Computed values

[DFT-PBEsol] Hg2SSe (Cm, #8): cell volume (16 atoms) = 435.9 Å³, volume per atom = 27.24 Å³
[DFT-r2SCAN] Sc3AsSe (P2_1/m, #11): cell volume = 218.0 Å³, number of formula units Z = 2
[DFT-PBEsol] ScGaO3 (R3c, #161): cell volume V (hexagonal axes) = 318.5 Å³, number of atoms in the cell = 30, volume per atom = 10.62 Å³
[r²SCAN+rVV10] La2Te (I4/mmm, #139): conventional cell volume = 381.1 Å³, number of formula units Z = 4
[DFT-PBEsol] Fe2Ni7 (P-31m, #162): cell volume = 95.06 Å³, number of atoms in the cell = 9
[r²SCAN+U] MnFeSc2O6 (Pmn2_1, #31): unit-cell volume (60 atoms) = 663.6 Å³
[DFT-PBEsol] Au5Cu2 (C2/c, #15): volume of the unit cell = 435.3 Å³, number of formula units Z = 4
[DFT-PBEsol] Ga2Al2Bi3As (Fmm2, #42): volume of the conventional unit cell (32 atoms) = 938.8 Å³
[r²SCAN+U+rVV10] NiW2Cl8 (C2/m, #12): unit cell volume = 503.4 Å³, number of formula units Z = 2, volume per atom = 22.88 Å³
[GAM] RbScGeCl6 (P312): volume of the conventional unit cell (9 atoms) = 287.6 Å³
[DFT-PBEsol] Nb3Mo3SnGe (R3, #146): unit cell volume (hexagonal axes) = 393.1 Å³, number of formula units Z = 3
[r²SCAN+U] Y2CuTiO6 (P2_1/c, #14): conventional cell volume = 228.8 Å³, number of formula units Z = 2, volume per atom = 11.44 Å³